SOGGA run on CsAgPo (space group P4/nmm) finished: unit-cell volume = 214.4 Å³, number of formula units Z = 2
DFT (PBE) run on InBN2 (space group Pmmn) finished: cell volume = 96.16 Å³, number of formula units Z = 2
DFT (PBE) run on LaSi (space group Cmcm, no. 63) finished: unit-cell volume (16 atoms) = 409.1 Å³
rVV10 run on CTe2 (space group Cmce, no. 64) finished: volume of the conventional unit cell (12 atoms) = 394.8 Å³
PET-OMat-S (machine-learned potential) run on TiNbCAs (space group R3m, no. 160) finished: conventional cell volume (hexagonal axes) = 169.7 Å³, number of formula units Z = 3, volume per atom = 14.14 Å³
SevenNet-l3i5 (machine-learned potential) run on FeCuN (space group P4/nmm) finished: volume of the unit cell (6 atoms) = 60.64 Å³
DFT (PBEsol) run on rhombohedral BiFeO3 (space group R3c) finished: unit-cell volume (hexagonal axes) = 363.3 Å³, number of atoms in the cell = 30
DFT (PBE) run on hcp Rh finished: unit cell volume = 28.44 Å³, number of atoms in the cell = 2
HSE06 hybrid DFT run on CsRb3Mg4Bi4 (space group I4mm, no. 107) finished: unit cell volume = 884.5 Å³, number of formula units Z = 2
PBEsol+D3(BJ) run on MgI2 (space group R-3m, no. 166) finished: unit cell volume (hexagonal axes, Z = 3) = 285.9 Å³
SevenNet-0 (machine-learned potential) run on Ba6ZrSnO2 (space group P4/mmm, no. 123) finished: volume of the unit cell = 346.8 Å³, number of formula units Z = 1
DFT (PBEsol) run on Y2MoAl3 (space group R-3m) finished: unit cell volume (hexagonal axes, 18 atoms) = 353.1 Å³, volume per atom = 19.62 Å³